Ag2NiF4 (Pbam, no. 55) | r2SCAN+U | Ag 4d electron count per atom (filled states) 9.9 | centroid of the occupied Ag 4d PDOS (E_VBM = 0) -1.12 eV | Ni 3d electron count per atom (filled states) 8.2 | centroid of the occupied Ni 3d PDOS (E_VBM = 0) -2.50 eV | F 2p electron count per atom (filled states) 5.7 | centroid of the occupied F 2p PDOS (E_VBM = 0) -3.95 eV
C8H8HoNO9 (P-1, no. 2) | r2SCAN+rVV10 | C 2p electron count per atom (filled states) 2.4 | centroid of the occupied C 2p PDOS (E_VBM = 0) -5.62 eV | O 2p electron count per atom (filled states) 4.8 | centroid of the occupied O 2p PDOS (E_VBM = 0) -3.64 eV